Hf3Ni2PdAl3 in P-62m
functional: DFT-r2SCAN
interband ε2 (3 eV): 15
interband ε2 (5 eV): 10